WZ indium(III) phosphide, $\mathrm{Eu_{In}}$ center | r2SCAN+rVV10 with HSE06 band edges | zero-phonon line (ZPL) for hole capture at q = -1 0.75 eV | reorganization energy for hole capture by the q = -1 defect 0.10 eV | E$_{em}$ (radiative h⁺ capture, initial charge -1) 0.65 eV | full width at half maximum of the emission band at 300 K for hole capture at charge -1 0.17 eV
AlK$_3$P$_2$ in P$\bar{1}$, $\mathrm{Al_{P}}$ center, site 2i at 0.5 0.83 0.32 | r2SCAN+rVV10 with HSE06 band edges | zero-phonon line (ZPL) for hole capture at q = -1 0.81 eV | reorganization energy for hole capture by the q = -1 defect 0.30 eV | mean phonon energy ħω for hole capture at q = -1 30 meV | lower bound on the electron–phonon coupling strength (Huang–Rhys S) for hole capture at defect charge -1 10.0 | ΔE$_b$ (classical, nonradiative hole capture, q = -1) 0.21 eV | E$_{em}$ (radiative h⁺ capture, initial charge -1) 0.51 eV